First-principles data

Within DFT (r2SCAN), Pd$_{6}$Bi$_{2}$Te [Immm, orthorhombic] is found to have a closest Pd–Te contact distance of 2.72 angstrom and a closest Pd–Bi contact distance of 2.75 angstrom.
C$_{4}$H$_{4}$AgF$_{4}$N$_{2}$NbO [Cmce, orthorhombic] was studied in r²SCAN+rVV10, where its ΔE(VB1–VB2) equals 0.00 eV.
Within r²SCAN+rVV10, MgSiO2(CO3) [P1] is found to have a cell volume per atom of 10.9 Å3/atom.
hexagonal Laves phase CaMg$_{2}$ was studied in DFT (r2SCAN), where its ρ$_{calc}$ equals 1.75 g/cm^3, its energy relative to competing phases equals -55 meV/atom, its energy of cohesion equals 1.97 eV atom⁻¹ and its Fermi-level density of states equals 0.56 per eV per atom.